First-principles data

## In6GaAlN8 (P3m1), +2.4% biaxial strain in the (0001) plane
r2SCAN results
lattice strain perpendicular to the (0001) planes: -1.710 %